First-principles data

formula & space group & case & method & remark & result \\
\hline
B$_6$C$_3$Nb$_7$ & Cmmm & - & r2SCAN & - & mean linear thermal expansion (1300 K) 7.8 ppm/K \\
PrGaTeO$_6$ & P$\bar{3}$1c, No. 163 & - & r2SCAN & - & distance to the next valence band 0.00 eV \\
(11$\bar{2}$0)-oriented BiIrO$_6$Sr$_2$ surface & R$\bar{3}$ & outermost layer O, subsurface O and O, from the bulk band edges & HSE06 & - & surface electron affinity 4.01 eV \\
AsFe$_2$O$_5$ & P2$_1$/c & - & r2SCAN+U & - & shear modulus 38 GPa; Young's modulus 100 GPa \\
O$_4$STe & Ima2 & - & r2SCAN & - & field gradient Vzz (Te) -49.2 ×10²¹ V/m²; field gradient's asymmetry (Te) 0.32; field gradient Vzz (S) -21.9 ×10²¹ V/m²; field gradient's asymmetry (S) 0.04; quadrupole coupling size (S) 36.8 MHz; highest NQR line (S) 18.4 MHz \\
BSiO$_x$ glass (B:Si = 54:46) & - & - & r2SCAN+rVV10 & a learned potential made the glass & density 1.969 g/cm³; Young's modulus 33.271 GPa; mean coordination of the cations 3.450; mean bond length 1.501 Å; formation energy -2.740 eV/atom \\
Br$_6$CsHfNa & P$\bar{3}$1c & - & r2SCAN+rVV10 & - & nearest neighbours (Hf–Br) 2.62 Å; nearest neighbours (Na–Br) 2.90 Å; nearest neighbours (Cs–Br) 3.56 Å \\
PdAu15 & P-6m2 & - & r2SCAN & - & states at Fermi level with spin-orbit coupling 0.33 per eV per atom \\
Cl$_6$CuFr$_2$Y & Fm$\bar{3}$m & - & r2SCAN+rVV10 & - & formation energy -2.17 eV/atom \\
BaGaPt & P6$_3$/mmc & at the lattice parameters of SrPtGa & PBEsol & - & resistivity times mean free path, ρλ (along c) 13.13 10⁻¹⁶ Ω m² \\
NiRhScZn & F$\bar{4}$3m & - & r2SCAN & - & nearest neighbours (Ni–Zn) 2.64 Å; nearest neighbours (Sc–Ni) 2.64 Å; nearest neighbours (Sc–Rh) 2.64 Å \\
Ag$_2$Br$_8$RuTl & P2/m & - & HSE06 & - & calculated band gap 0.98 eV \\
Al$_2$Co$_3$ & P4/mmm & - & MACE-MPA-0 (machine-learned potential) & - & bulk modulus 190 GPa \\
(101)-oriented AgCu$_7$ surface & P4/mmm & outermost layer half a layer of Cu, subsurface Cu, Cu, Cu and Ag & r2SCAN & - & work function 4.44 eV \\
amorphous Ti29Te71 oxide & - & - & r2SCAN+rVV10 & a learned potential made the glass & density 5.119 g/cm³; Young's modulus 56.297 GPa; mean coordination of the cations 4.419; mean bond length 1.944 Å; formation energy -1.736 eV/atom \\
InPSZn & R3m & oxygen replacing phosphorus, under the most favorable growth conditions for the defect & r2SCAN with HSE06 band edges & further charges may be stable & formation energy with Fermi level in mid gap 0.90 eV \\